tetragonal YPtAg2 (space group I4/mmm); r2SCAN; volume of the unit cell (8 atoms) 150.7 Å³; volume per atom 18.84 Å³
monoclinic Pb3HfO8 (space group P2/c); HSE06; volume of the unit cell (24 atoms) 316.1 Å³
monoclinic Ti2WSeTe5 (space group Cm); r2SCAN+rVV10; unit cell volume (18 atoms) 470.5 Å³; volume per atom 26.14 Å³
monoclinic Sc3Ir2Ga4 (space group C2/m); r2SCAN; unit cell volume 306.4 Å³; number of atoms in the cell 18